Calculated properties

Compound	Symmetry	Theory	Result
HfTiGe2Si2	C2	GGA-PBEsol	unit cell volume (12 atoms) 187.2 Å³; volume per atom 15.60 Å³
yttrium diselenide	P4/nmm	r²SCAN	unit-cell volume (Z = 2) 137.7 Å³; volume per atom 22.95 Å³
CCl2Nb2Sn	P-3m1	GGA-PBEsol	cell volume (Z = 2) 230.2 Å³
barium lead ruthenium oxide (BaPbRu2O6)	Imm2	GGA-PBE	cell volume V (Z = 2) 259.0 Å³